We ran r²SCAN+rVV10 on triclinic C28H38Br2Cu2N2P2PtS2 in P-1 and found that its ΔH_f is -0.06 eV atom⁻¹.
When tetragonal CoGa5 intermetallic in I4/mcm is calculated with DFT (r2SCAN), the rigidity modulus is 41.4 GPa, the Young modulus is 109 GPa, the lateral contraction ratio ν is 0.31, the theoretical density is 7.24 g/cc, the bulk modulus (K) is 92.1 GPa and the A^U is 0.64.
We ran r²SCAN+rVV10 on rhombohedral rubidium barium chromium oxide (Rb2BaCr2O8) in R-3m and found that its net magnetization is 0.00 Bohr magnetons per atom.
We ran r²SCAN+rVV10 on P42/mnm MoO2(101) on F-43m AlSb(110) (remark: this method failed a lab check: work of separation) and found that its ideal work of separation (W_sep) is 1.15 J/m2.
We ran DFT (r2SCAN) on tetragonal Ti6CN2 in P42/mnm and found that its d_NN(Ti–N) is 2.07 angstrom and its d_NN(Ti–C) is 2.09 angstrom.
We ran r²SCAN+rVV10 on a random alloy of GaTe0.886Se0.114 in P63/mmc and found that its heat of mixing is 5.4 meV per atom, its regular-solution interaction parameter is 0.108 eV per shared site, its theoretical density is 5.34 g/cc and its unit-cell volume increase over the Vegard value is 0.4 %.
We ran DFT (r2SCAN) on Li2Ca2Sn3 in Cmcm and found that its rigidity modulus is 21 GPa and its Young modulus is 53 GPa.
When RhVO4 in I41md is calculated with DFT (r2SCAN) (remark: has imaginary modes; without LO-TO splitting), the ω_max(Γ) is 809 cm-1.